DFT results

formula & symmetry & case & functional & result & lab value \\
\hline
Fe$_{2}$Sr$_{4}$O$_{7}$ & C2/m, monoclinic & double counting: following, kelvin: 600 & PBEsol+DMFT at 600 K, paramagnetic & E$_{g}$ (DMFT, paramagnetic) 2.6 eV; largest long-lived local moment of the paramagnet along a single axis from dynamical mean-field theory 4.6 μ_B; maximum root-mean-square z component of the instantaneous local moment in DMFT 4.67 μ_B & - \\
AlFeCrB$_{2}$ & Cmcm, orthorhombic & double counting: fixed, kelvin: 600 & PBEsol+DMFT at 600 K with a fixed double counting, paramagnetic & E$_{g}$ (DMFT, paramagnetic) 0.0 eV; correlation-induced mass enhancement calculated with DMFT 1.9; Sommerfeld parameter γ per f.u. in dynamical mean-field theory (DMFT) 27.6 mJ/(mol K²); largest long-lived local moment of the paramagnet along a single axis from dynamical mean-field theory 0.7 μ_B; maximum root-mean-square z component of the instantaneous local moment in DMFT 1.87 μ_B & - \\
Fe$_{2}$Zr$_{5}$H$_{12}$ & Cmmm, orthorhombic & double counting: fixed, kelvin: 600 & PBEsol+DMFT at 600 K with a fixed double counting, paramagnetic & E$_{g}$ (DMFT, paramagnetic) 0.0 eV; correlation-induced mass enhancement calculated with DMFT 1.8; Sommerfeld parameter γ per f.u. in dynamical mean-field theory (DMFT) 38.5 mJ/(mol K²); largest long-lived local moment of the paramagnet along a single axis from dynamical mean-field theory 0.9 μ_B; maximum root-mean-square z component of the instantaneous local moment in DMFT 1.88 μ_B & - \\
FeNaP & P4/nmm, tetragonal & double counting: fixed, kelvin: 600 & PBEsol+DMFT at 600 K with a fixed double counting, paramagnetic & E$_{g}$ (DMFT, paramagnetic) 0.0 eV; correlation-induced mass enhancement calculated with DMFT 1.8; Sommerfeld parameter γ per f.u. in dynamical mean-field theory (DMFT) 7.1 mJ/(mol K²); largest long-lived local moment of the paramagnet along a single axis from dynamical mean-field theory 0.7 μ_B; maximum root-mean-square z component of the instantaneous local moment in DMFT 1.96 μ_B & - \\
Mn$_{2}$TiGe$_{2}$ & I4/mmm, tetragonal & double counting: fixed, kelvin: 600 & PBEsol+DMFT at 600 K with a fixed double counting, paramagnetic & E$_{g}$ (DMFT, paramagnetic) 0.0 eV; largest long-lived local moment of the paramagnet along a single axis from dynamical mean-field theory 2.4 μ_B; maximum root-mean-square z component of the instantaneous local moment in DMFT 2.91 μ_B & - \\
TaTiO$_{4}$ & Cmmm, orthorhombic & u: 5.1, double counting: following, kelvin: 600 & PBEsol+DMFT at 600 K with U = 5.1 eV, paramagnetic & E$_{g}$ (DMFT, paramagnetic) 0.0 eV; correlation-induced mass enhancement calculated with DMFT 3.2; Sommerfeld parameter γ per f.u. in dynamical mean-field theory (DMFT) 38.9 mJ/(mol K²); largest long-lived local moment of the paramagnet along a single axis from dynamical mean-field theory 0.7 μ_B; maximum root-mean-square z component of the instantaneous local moment in DMFT 1.32 μ_B & - \\
eskolaite (Cr$_{2}$O$_{3}$) & - & j: 1.0, double counting: following, kelvin: 600 & PBEsol+DMFT at 600 K with J = 1 eV, paramagnetic & E$_{g}$ (DMFT, paramagnetic) 2.5 eV; largest long-lived local moment of the paramagnet along a single axis from dynamical mean-field theory 3.0 μ_B; maximum root-mean-square z component of the instantaneous local moment in DMFT 3.13 μ_B & Cr2O3 (eskolaite, R-3c): band gap 3.5 eV \\
orthorhombic MoCaO$_{3}$ & - & double counting: following, kelvin: 600 & PBEsol+DMFT at 600 K, paramagnetic & E$_{g}$ (DMFT, paramagnetic) 0.0 eV; correlation-induced mass enhancement calculated with DMFT 2.1; Sommerfeld parameter γ per f.u. in dynamical mean-field theory (DMFT) 15.5 mJ/(mol K²); largest long-lived local moment of the paramagnet along a single axis from dynamical mean-field theory 1.0 μ_B; maximum root-mean-square z component of the instantaneous local moment in DMFT 1.91 μ_B & - \\
CuNi$_{3}$ & R$\bar{3}$m, rhombohedral & double counting: fixed, kelvin: 600 & PBEsol+DMFT at 600 K with a fixed double counting, paramagnetic & E$_{g}$ (DMFT, paramagnetic) 0.0 eV; correlation-induced mass enhancement calculated with DMFT 2.2; Sommerfeld parameter γ per f.u. in dynamical mean-field theory (DMFT) 71.7 mJ/(mol K²); largest long-lived local moment of the paramagnet along a single axis from dynamical mean-field theory 0.3 μ_B; maximum root-mean-square z component of the instantaneous local moment in DMFT 1.04 μ_B & - \\
SrFeSi & P4/nmm & double counting: fixed, kelvin: 600 & PBEsol+DMFT at 600 K with a fixed double counting, paramagnetic & E$_{g}$ (DMFT, paramagnetic) 0.0 eV; correlation-induced mass enhancement calculated with DMFT 1.9; Sommerfeld parameter γ per f.u. in dynamical mean-field theory (DMFT) 10.6 mJ/(mol K²); largest long-lived local moment of the paramagnet along a single axis from dynamical mean-field theory 0.9 μ_B; maximum root-mean-square z component of the instantaneous local moment in DMFT 1.99 μ_B & - \\
TaMnCo2 & Fm-3m & double counting: fixed, kelvin: 600 & PBEsol+DMFT at 600 K with a fixed double counting, paramagnetic & E$_{g}$ (DMFT, paramagnetic) 0.0 eV; largest long-lived local moment of the paramagnet along a single axis from dynamical mean-field theory 3.5 μ_B; maximum root-mean-square z component of the instantaneous local moment in DMFT 3.69 μ_B & - \\
TiFeSb & F-43m & double counting: fixed, kelvin: 600 & PBEsol+DMFT at 600 K with a fixed double counting, paramagnetic & E$_{g}$ (DMFT, paramagnetic) 0.0 eV; correlation-induced mass enhancement calculated with DMFT 2.0; Sommerfeld parameter γ per f.u. in dynamical mean-field theory (DMFT) 38.3 mJ/(mol K²); largest long-lived local moment of the paramagnet along a single axis from dynamical mean-field theory 1.0 μ_B; maximum root-mean-square z component of the instantaneous local moment in DMFT 1.87 μ_B & - \\
MnLaBaO$_{4}$ & I4mm, tetragonal & double counting: following, kelvin: 600 & PBEsol+DMFT at 600 K, paramagnetic & E$_{g}$ (DMFT, paramagnetic) 0.5 eV; largest long-lived local moment of the paramagnet along a single axis from dynamical mean-field theory 3.9 μ_B; maximum root-mean-square z component of the instantaneous local moment in DMFT 3.95 μ_B & - \\
RhCo$_{2}$O$_{6}$ & P$\bar{3}$1m, trigonal & double counting: fixed, kelvin: 600 & PBEsol+DMFT at 600 K with a fixed double counting, paramagnetic & E$_{g}$ (DMFT, paramagnetic) 0.0 eV; correlation-induced mass enhancement calculated with DMFT 1.5; Sommerfeld parameter γ per f.u. in dynamical mean-field theory (DMFT) 40.0 mJ/(mol K²); largest long-lived local moment of the paramagnet along a single axis from dynamical mean-field theory 0.5 μ_B; maximum root-mean-square z component of the instantaneous local moment in DMFT 1.53 μ_B & - \\
RaVHO2 & Cmcm & double counting: following, kelvin: 600 & PBEsol+DMFT at 600 K, paramagnetic & E$_{g}$ (DMFT, paramagnetic) 0.0 eV; correlation-induced mass enhancement calculated with DMFT 3.1; Sommerfeld parameter γ per f.u. in dynamical mean-field theory (DMFT) 23.8 mJ/(mol K²); largest long-lived local moment of the paramagnet along a single axis from dynamical mean-field theory 1.2 μ_B; maximum root-mean-square z component of the instantaneous local moment in DMFT 1.93 μ_B & - \\
infinite-layer NiLaO$_{2}$ & - & double counting: following, kelvin: 600 & PBEsol+DMFT at 600 K, paramagnetic & E$_{g}$ (DMFT, paramagnetic) 0.0 eV; largest long-lived local moment of the paramagnet along a single axis from dynamical mean-field theory 0.8 μ_B; maximum root-mean-square z component of the instantaneous local moment in DMFT 1.08 μ_B & - \\
RhFe$_{3}$ & Fm$\bar{3}$m, cubic & double counting: fixed, kelvin: 1200 & PBEsol+DMFT at 1200 K with a fixed double counting, paramagnetic & E$_{g}$ (DMFT, paramagnetic) 0.0 eV; largest long-lived local moment of the paramagnet along a single axis from dynamical mean-field theory 2.5 μ_B; maximum root-mean-square z component of the instantaneous local moment in DMFT 2.73 μ_B & - \\
MnBeF$_{4}$ & I4$_{1}$/amd, tetragonal & u: 7.3, double counting: following, kelvin: 600 & PBEsol+DMFT at 600 K with U = 7.3 eV, paramagnetic & E$_{g}$ (DMFT, paramagnetic) 7.9 eV; largest long-lived local moment of the paramagnet along a single axis from dynamical mean-field theory 4.9 μ_B; maximum root-mean-square z component of the instantaneous local moment in DMFT 4.94 μ_B & - \\
Ni$_{6}$Co$_{11}$Y$_{2}$ & R$\bar{3}$m, rhombohedral & double counting: fixed, kelvin: 600 & PBEsol+DMFT at 600 K with a fixed double counting, paramagnetic & E$_{g}$ (DMFT, paramagnetic) 0.0 eV; correlation-induced mass enhancement calculated with DMFT 2.2; Sommerfeld parameter γ per f.u. in dynamical mean-field theory (DMFT) 317.5 mJ/(mol K²); largest long-lived local moment of the paramagnet along a single axis from dynamical mean-field theory 1.0 μ_B; maximum root-mean-square z component of the instantaneous local moment in DMFT 1.65 μ_B & - \\
NiCo$_{3}$ & P6$_{3}$/mmc, hexagonal & double counting: fixed, kelvin: 1200 & PBEsol+DMFT at 1200 K with a fixed double counting, paramagnetic & E$_{g}$ (DMFT, paramagnetic) 0.0 eV; correlation-induced mass enhancement calculated with DMFT 2.0; Sommerfeld parameter γ per f.u. in dynamical mean-field theory (DMFT) 76.7 mJ/(mol K²); largest long-lived local moment of the paramagnet along a single axis from dynamical mean-field theory 1.0 μ_B; maximum root-mean-square z component of the instantaneous local moment in DMFT 1.64 μ_B & - \\
BaNi4S4 & Cmmm & double counting: fixed, kelvin: 600 & PBEsol+DMFT at 600 K with a fixed double counting, paramagnetic & E$_{g}$ (DMFT, paramagnetic) 0.0 eV; correlation-induced mass enhancement calculated with DMFT 1.7; Sommerfeld parameter γ per f.u. in dynamical mean-field theory (DMFT) 52.5 mJ/(mol K²); largest long-lived local moment of the paramagnet along a single axis from dynamical mean-field theory 0.3 μ_B; maximum root-mean-square z component of the instantaneous local moment in DMFT 1.08 μ_B & - \\
ReV$_{2}$Ti$_{5}$ & I4/mmm, tetragonal & double counting: fixed, kelvin: 600 & PBEsol+DMFT at 600 K with a fixed double counting, paramagnetic & E$_{g}$ (DMFT, paramagnetic) 0.0 eV; correlation-induced mass enhancement calculated with DMFT 1.7; Sommerfeld parameter γ per f.u. in dynamical mean-field theory (DMFT) 65.2 mJ/(mol K²); largest long-lived local moment of the paramagnet along a single axis from dynamical mean-field theory 1.3 μ_B; maximum root-mean-square z component of the instantaneous local moment in DMFT 2.29 μ_B & - \\
MnLu$_{2}$S$_{4}$ thiospinel & - & double counting: following, kelvin: 600 & PBEsol+DMFT at 600 K, paramagnetic & E$_{g}$ (DMFT, paramagnetic) 2.2 eV; largest long-lived local moment of the paramagnet along a single axis from dynamical mean-field theory 4.8 μ_B; maximum root-mean-square z component of the instantaneous local moment in DMFT 4.80 μ_B & - \\